r2SCAN+U gives Gd3CrO5Te (P4mm) a heat of formation of -2.94 eV atom⁻¹.